* CuAu-ordered AlAs₂Ga [#115]: DFT-HSE06 (remark: doubtful: it includes the strain energy of another functional's geometry) energy difference ΔE with respect to the R3m phase 1.18 meV/atom